We ran r2SCAN meta-GGA on Mo4Nb3 [No. 148] and found that its stiffness matrix element C15 is -27.2 GPa. When MoRh7 [Fm-3m] is calculated with r2SCAN meta-GGA, the stiffness matrix element C11 is 451 GPa, the stiffness matrix element C12 is 205 GPa and the stiffness matrix element C44 is 201 GPa. When InS3Sb [No. 62] is calculated with r2SCAN+rVV10, the stiffness matrix element C44 is 21.1 GPa, the stiffness matrix element C55 is 14.5 GPa and the stiffness matrix element C66 is 30.1 GPa. When Al7Mg3Pd4 [No. 12] is calculated with r2SCAN meta-GGA, the stiffness matrix element C44 is 36.0 GPa, the stiffness matrix element C55 is 12.9 GPa, the stiffness matrix element C66 is 56.4 GPa, the stiffness matrix element C15 is -0.9 GPa, the stiffness matrix element C25 is -4.6 GPa and the stiffness matrix element C35 is 4.8 GPa. We ran r2SCAN+rVV10 on GeSbSe [No. 12] and found that its stiffness matrix element C46 is -6.0 GPa. When InY6Zn5 [No. 71] is calculated with r2SCAN meta-GGA, the stiffness matrix element C11 is 124 GPa, the stiffness matrix element C12 is 48.8 GPa, the stiffness matrix element C13 is 21.2 GPa, the stiffness matrix element C22 is 100 GPa, the stiffness matrix element C23 is 47.5 GPa and the stiffness matrix element C33 is 124 GPa. When Ni2Pt6Ga [C2/m] is calculated with r2SCAN meta-GGA, the stiffness matrix element C46 is 11.1 GPa. We ran r2SCAN meta-GGA on AgRh4Sc5 [No. 123] and found that its stiffness matrix element C11 is 222 GPa, its stiffness matrix element C12 is 85.9 GPa, its stiffness matrix element C13 is 89.9 GPa, its stiffness matrix element C33 is 194 GPa, its stiffness matrix element C44 is 53.6 GPa and its stiffness matrix element C66 is 46.3 GPa. When As2CoHf4Ni [No. 6] is calculated with r2SCAN meta-GGA, the stiffness matrix element C44 is 119 GPa, the stiffness matrix element C55 is 82.3 GPa, the stiffness matrix element C66 is 107 GPa, the stiffness matrix element C15 is -17.2 GPa, the stiffness matrix element C25 is 3.2 GPa and the stiffness matrix element C35 is -13.2 GPa. We ran r2SCAN meta-GGA on Al3B4O12Tb [No. 155] and found that its stiffness matrix element C11 is 417 GPa, its stiffness matrix element C12 is 215 GPa, its stiffness matrix element C13 is 101 GPa, its stiffness matrix element C33 is 275 GPa, its stiffness matrix element C44 is 75.5 GPa and its stiffness matrix element C14 is 25.8 GPa. When AlCuLa2Se5 [No. 36] is calculated with r2SCAN meta-GGA, the stiffness matrix element C11 is 135 GPa, the stiffness matrix element C12 is 50.4 GPa, the stiffness matrix element C13 is 46.8 GPa, the stiffness matrix element C22 is 81.7 GPa, the stiffness matrix element C23 is 37.5 GPa and the stiffness matrix element C33 is 103 GPa. We ran r2SCAN meta-GGA on Ba5In [C2/m] and found that its stiffness matrix element C11 is 19.9 GPa, its stiffness matrix element C12 is 6.5 GPa, its stiffness matrix element C13 is 2.9 GPa, its stiffness matrix element C22 is 22.9 GPa, its stiffness matrix element C23 is 6.8 GPa and its stiffness matrix element C33 is 16.0 GPa. When CrSbTe3 [No. 62] is calculated with r2SCAN+rVV10, the stiffness matrix element C11 is 45.5 GPa, the stiffness matrix element C12 is 25.7 GPa, the stiffness matrix element C13 is 22.7 GPa, the stiffness matrix element C22 is 82.3 GPa, the stiffness matrix element C23 is 16.8 GPa and the stiffness matrix element C33 is 49.3 GPa. When Ba4InRh [No. 15] is calculated with r2SCAN meta-GGA (remark: elastically unstable), the stiffness matrix element C44 is 8.6 GPa, the stiffness matrix element C55 is 7.4 GPa, the stiffness matrix element C66 is -0.3 GPa, the stiffness matrix element C15 is 3.9 GPa, the stiffness matrix element C25 is 2.2 GPa and the stiffness matrix element C35 is -3.3 GPa. When Ni5PdP2 [Immm] is calculated with r2SCAN meta-GGA, the stiffness matrix element C44 is 57.0 GPa, the stiffness matrix element C55 is 87.2 GPa and the stiffness matrix element C66 is 86.9 GPa. We ran r2SCAN+rVV10 on In4Bi5 [C2/m] and found that its stiffness matrix element C44 is 12.4 GPa, its stiffness matrix element C55 is 22.6 GPa, its stiffness matrix element C66 is 36.6 GPa, its stiffness matrix element C15 is 6.5 GPa, its stiffness matrix element C25 is 15.9 GPa and its stiffness matrix element C35 is -24.6 GPa. We ran r2SCAN meta-GGA on ZnMn3N2 [P63/mmc] and found that its stiffness matrix element C11 is 241 GPa, its stiffness matrix element C12 is 60.6 GPa, its stiffness matrix element C13 is 56.2 GPa, its stiffness matrix element C33 is 236 GPa and its stiffness matrix element C44 is 87.1 GPa. When Ca2IrO6Sr [No. 14] is calculated with r2SCAN meta-GGA, the stiffness matrix element C44 is 47.0 GPa, the stiffness matrix element C55 is 57.6 GPa, the stiffness matrix element C66 is 52.9 GPa, the stiffness matrix element C15 is -3.5 GPa, the stiffness matrix element C25 is -9.5 GPa and the stiffness matrix element C35 is 14.7 GPa. We ran r2SCAN+U on Mg2O6ScW [No. 1] and found that its stiffness matrix element C24 is -0.4 GPa, its stiffness matrix element C25 is 0.0 GPa, its stiffness matrix element C26 is -3.7 GPa, its stiffness matrix element C34 is 1.8 GPa, its stiffness matrix element C35 is -0.4 GPa and its stiffness matrix element C36 is -2.3 GPa. When BaFeN3 [C2/m] is calculated with r2SCAN meta-GGA, the stiffness matrix element C46 is -1.1 GPa. We ran r2SCAN+rVV10 on RbHgSbSe3 [P21/c] and found that its stiffness matrix element C11 is 28.3 GPa, its stiffness matrix element C12 is 10.6 GPa, its stiffness matrix element C13 is 13.7 GPa, its stiffness matrix element C22 is 42.1 GPa, its stiffness matrix element C23 is 9.1 GPa and its stiffness matrix element C33 is 35.9 GPa. When Mg14MnO16Zn [No. 123] is calculated with r2SCAN+U, the stiffness matrix element C11 is 298 GPa, the stiffness matrix element C12 is 103 GPa, the stiffness matrix element C13 is 102 GPa, the stiffness matrix element C33 is 299 GPa, the stiffness matrix element C44 is 145 GPa and the stiffness matrix element C66 is 145 GPa. We ran r2SCAN+rVV10 on Ba2SnSb2 [Immm] and found that its stiffness matrix element C11 is 61.0 GPa, its stiffness matrix element C12 is 34.2 GPa, its stiffness matrix element C13 is 23.7 GPa, its stiffness matrix element C22 is 54.7 GPa, its stiffness matrix element C23 is 18.0 GPa and its stiffness matrix element C33 is 82.4 GPa. We ran r2SCAN+U on GeNi2O6Sc [No. 1] and found that its stiffness matrix element C45 is -7.8 GPa, its stiffness matrix element C46 is -19.6 GPa and its stiffness matrix element C56 is -2.0 GPa.